Calculated properties

Ag4Cd2Si2SeSTe6 (space group P1) by r2SCAN meta-GGA → conventional cell volume 472.0 Å³, number of formula units Z 1
Cs2RbKCd4P4 (space group C2/m) by r2SCAN meta-GGA → volume of the unit cell 741.6 Å³, number of formula units Z 2, volume per atom 30.90 Å³
Ru2Cu (space group Fm-3m) by PET-OMat-S (machine-learned potential) → unit-cell volume 179.8 Å³, number of formula units Z 4
AgAl3 (space group P4/mmm) by RPBE+SOC → unit cell volume (4 atoms) 68.56 Å³
Si5CGe4 (space group I-4m2) by r2SCAN+SOC → conventional cell volume (20 atoms) 374.6 Å³, volume per atom 18.73 Å³
CdHgC4N4Se4 (space group I-4) by MACE-MPA-0 (machine-learned potential) → unit cell volume 717.4 Å³, number of formula units Z 2
Fe2Co2N (space group P4/mmm) by DFT (PBE) → unit cell volume (Z = 1) 52.72 Å³
InGa3O6 (space group Cm) by PET-OMAD-S+D3(BJ) (machine-learned potential) → cell volume V 225.2 Å³, number of formula units Z 2
Sn3SiO8 (space group Cmmm) by DFT (PBE) → cell volume V 272.2 Å³, number of formula units Z 2
NaCl-type strontia by SCAN → unit cell volume (Z = 4) 137.4 Å³
Tb2Pd2O7 (space group Fd-3m) by HSE06 hybrid DFT → conventional cell volume (Z = 8) 1038 Å³
CaMg2 (space group P63/mmc) by PET-OMATPES (a learned potential that was trained on r2SCAN), at its own relaxed structure and not DFT's → conventional cell volume 338.5 Å³, number of atoms in the cell 12